- YAgSe2 (P3m1): SCAN+rVV10 unit cell volume 103.5 Å³, number of formula units Z 1
- tetragonal Hf3Mo2N3 (I4/mmm): r2SCAN meta-GGA unit cell volume (16 atoms) 204.5 Å³
- rhombohedral Sn2SiC (R3m): r2SCAN+rVV10 unit cell volume (hexagonal axes) 238.5 Å³, number of atoms in the cell 12
- monoclinic Cs2CeSm2S6 (C2/m): r2SCAN+rVV10 unit cell volume (Z = 2) 709.5 Å³
- tetragonal La2YGa2 (P4/mbm): DFT (PBEsol) unit cell volume 273.5 Å³, number of atoms in the cell 10
- K2TiF6 (P-3m1): r2SCAN meta-GGA unit cell volume 129.5 Å³, number of formula units Z 1
- monoclinic C18H12N2S2 (C2): r2SCAN+rVV10 unit cell volume 728.3 Å³, number of atoms in the cell 68
- tetragonal Hf2CuAu3 (P4/nmm): r2SCAN meta-GGA unit cell volume (Z = 2) 211.1 Å³
- hexagonal Nd3Ni13B2 (P6/mmm): vdW-DF2 unit cell volume (Z = 1) 259.7 Å³
- orthorhombic Ag2Se (Cmcm): DFT (PBEsol) unit cell volume (Z = 4) 217.7 Å³
- tetragonal CoNi2Cu (I-4m2): PET-OMat-S (machine-learned potential) unit cell volume (Z = 2) 88.19 Å³, volume per atom 11.02 Å³
- beta-AgVO3 (Cm): r2SCAN meta-GGA unit cell volume (Z = 8) 498.4 Å³
- orthorhombic Ti3Ni4Ge4 (Immm): DFT (PBEsol) unit cell volume 297.4 Å³, number of atoms in the cell 22, volume per atom 13.52 Å³
- monoclinic La2Ti2SiO9 (C2/m): DFT (PBEsol) unit cell volume 687.6 Å³, number of atoms in the cell 56, volume per atom 12.28 Å³
- orthorhombic Nb2TaGeO8 (Pmm2): SevenNet-l3i5 (machine-learned potential) (remark: doubtful: it relaxed to a cell whose proportions differ from the given one's by over 8%) unit cell volume (12 atoms) 137.2 Å³
- monoclinic Ta2W5 (C2/m): PET-OMAD-S (machine-learned potential) unit cell volume 226.7 Å³, number of formula units Z 2
- trigonal Sc9Sn3N2 (P-3m1): r2SCAN meta-GGA unit cell volume 268.5 Å³, number of atoms in the cell 14
- hexagonal ScCuSi (P63/mmc): HSE06 hybrid DFT unit cell volume (Z = 2) 96.04 Å³
- monoclinic MgSnSi2O7 (C2): SevenNet-0 (machine-learned potential) unit cell volume (22 atoms) 256.2 Å³, volume per atom 11.65 Å³
- tetragonal MnNiAl (P4/nmm): HSE06 hybrid DFT unit cell volume 67.90 Å³, number of atoms in the cell 6
- trigonal Sn2Mo2Se3Te5 (P3m1): rev-vdW-DF2 unit cell volume (12 atoms) 312.4 Å³
- Au3Cd2AsO6 (C2/m): DFT (PBEsol) unit cell volume 335.1 Å³, number of atoms in the cell 24, volume per atom 13.96 Å³
- orthorhombic ZrTiSi2 (Pmn21): DFT (PBEsol) unit cell volume 127.4 Å³, number of atoms in the cell 8
- hexagonal InCl (P63/mmc): WC unit cell volume 150.3 Å³, number of formula units Z 2
- Ta2HfAsP2 (Amm2): DFT (PBEsol) unit cell volume (12 atoms) 200.6 Å³
- hexagonal SnS (P63mc): vdW-DF3-opt2 unit cell volume (Z = 4) 212.5 Å³, volume per atom 26.56 Å³
- HfZr2Ge3Sb2Te (P4/nmm): r2SCAN+rVV10 unit cell volume (Z = 2) 378.5 Å³
- monoclinic TiSi2O6 (C2/c): r2SCAN meta-GGA unit cell volume (Z = 4) 419.0 Å³, volume per atom 11.64 Å³
- InGe (Fd-3m): TPSS unit cell volume (Z = 8) 351.7 Å³, volume per atom 21.98 Å³
- hexagonal EuGe2 (P6/mmm): PET-OMat-S (machine-learned potential) unit cell volume (Z = 1) 72.78 Å³
- tetragonal Sr2Pd7ZnP3 (I-4m2): r2SCAN meta-GGA unit cell volume 454.5 Å³, number of formula units Z 2
- ScNiSi (Imm2): r2SCAN meta-GGA unit cell volume 178.0 Å³, number of atoms in the cell 12